Calculations on a LaCuOS(001)/Zn2SnO4(001) [spinel (100)] junction with r2SCAN+rVV10 yield a work of separation of 1.51 J/m², a shortest distance across of 1.93 Å and an interface dipole of 0.768 eV.
With r²SCAN, we obtain for Pd4PtAg (Fddd) a bulk modulus of 181 GPa.
Calculations on MgZrSb2 (Imm2) with r2SCAN+rVV10 yield a permittivity at 633 nm (ε1) of 5.8 and a permittivity at 633 nm (ε2) of 17.
With r²SCAN, we obtain for a (001) slab of La4RhIn (C2/c) (film thickness 5.6 Å) a density of states within about 0.2 eV of the Fermi level of 1.155 states/eV per atom.
With r2SCAN+rVV10, we obtain for CsLaO2 (R-3m) a formation energy of -2.87 eV per atom.
Calculations on Be2GeSiAs4 (I-4) with r²SCAN yield a powder d of 36.3 pm/V, a largest d with pump and harmonic polarised alike of 49.5 pm/V and a Miller ratio of 0.044 pm/V.
Calculations on Fe2CoZnN (P4/mmm) with r2SCAN + spin-orbit coupling yield an orbital moments (spins along c, Co) of 0.098 μB, an orbital moments (spins along c, N) of 0.002 μB, an orbital moments (spins along a, Co) of 0.035 μB and an orbital moments (spins along a, N) of 0.002 μB.
With LDA, we obtain for VPt2S2Se4 (P-3m1) (spins ferromagnetic) (remark: doubtful: it includes the strain energy of another functional's geometry) a formation energy of -0.51 eV per atom.
With r²SCAN, we obtain for monoclinic copper(II) fluoride (P21/c) (temperature: 300 K) a median speed (heat carriers along the worst direction) of 1.5 km/s and a median lifetime (heat carriers along the worst direction) of 5.1 ps.
Calculations on ordered In0.5Ga0.5S (R3m) (-0.5% [0001] uniaxial strain) with HSE06+D3(BJ) yield a lowest optical phonon at the zone centre (negative if imaginary) of 26.91 cm⁻¹.
Calculations on YPd9Ag2 (P4/mmm) with r²SCAN (remark: metallic, and in good metals electrons carry most of the heat) yield a bulk over shear modulus of 3.26, a longitudinal sound speed of 4.42 km/s, a transverse sound speed of 2.06 km/s, a mean sound speed of 2.32 km/s, a Debye temperature of 274 K and a minimum lattice thermal conductivity of 0.75 W/(m K).
Calculations on Pt5Ag4 (I4/mmm) with r²SCAN yield a states at Fermi level with spin-orbit coupling of 0.55 per eV per atom.
Calculations on Tc3Ru (P63/mmc) with r²SCAN yield a states at the Fermi level per eV per atom of its element (Tc 4d) of 0.79 and a states at the Fermi level per eV per atom of its element (Ru 4d) of 0.81.
With PET-OMat-S (machine-learned potential), we obtain for CrAu3 (Pm-3m) (remark: not the ground state) a bulk modulus of 118 GPa.
Calculations on RbSr2Cr2F11 (I4/mmm) with r2SCAN+U yield a volume of 15.3 Å³ per atom.
Calculations on Ni2PtAl3 (P3m1) with AM05 yield a density of states within about 0.2 eV of the Fermi level of 0.500 states/eV per atom.